Sr3Ta6Si4O26 (space group P-62m), N on O's site, site 3g at 0.71 0 0.5 by DD-RSH-CAM (remark: further charges may be stable) -> (2+/3+) CTL above the VBM 2.47 eV, (2+/3+) CTL below the CBM 3.90 eV, (+/2+) CTL above the VBM 2.73 eV, (+/2+) CTL below the CBM 3.63 eV, (-/+) CTL above the VBM 3.32 eV, (-/+) CTL below the CBM 3.04 eV
LiCaYBr6 (space group P-31c), Zr on Y's site by r²SCAN+rVV10 with HSE06 band edges -> (0/+) CTL above the VBM 3.03 eV, (0/+) CTL below the CBM 2.18 eV, (-/0) CTL above the VBM 4.36 eV, (-/0) CTL below the CBM 0.86 eV
21R-CSi, P_{C}, site at 0 0 0.13, multiplicity 3, Wyckoff letter a by r²SCAN with HSE06 band edges -> (0/+) CTL above the VBM 2.67 eV, (0/+) CTL below the CBM 0.07 eV [measured: CSi (6H, P63mc): defect level below the conduction band = 80 meV (for P, donor, shallowest level)]
ordered CaGe0.5Si0.5N2 (space group I-4), vanadium substitutional on Ge by r²SCAN with HSE06 band edges -> (3-/2-) CTL above the VBM 4.98 eV, (3-/2-) CTL below the CBM 0.03 eV
double perovskite Ba2DyO6Sb, K_{Ba} by DD-RSH-CAM (remark: further charges may be stable; 4f levels left out) -> (0/+) CTL above the VBM 1.16 eV, (0/+) CTL below the CBM 5.91 eV, (-/0) CTL above the VBM 1.21 eV, (-/0) CTL below the CBM 5.86 eV
GeO6Ta2 (space group Cc), Ta_{Ge} by r²SCAN with HSE06 band edges -> (2+/3+) CTL above the VBM 1.79 eV, (2+/3+) CTL below the CBM 1.51 eV, (0/2+) CTL above the VBM 2.48 eV, (0/2+) CTL below the CBM 0.82 eV, (-/0) CTL above the VBM 2.80 eV, (-/0) CTL below the CBM 0.50 eV
CdS3Zn2 (space group Cc), S_{Cd} by hybrid DFT (HSE06) -> (2-/-) CTL above the VBM 2.07 eV, (2-/-) CTL below the CBM 0.75 eV
Au2BaO4 (space group I41/a), H_{i} by hybrid DFT (HSE06) -> (-/+) CTL above the VBM 2.10 eV, (-/+) CTL below the CBM 1.00 eV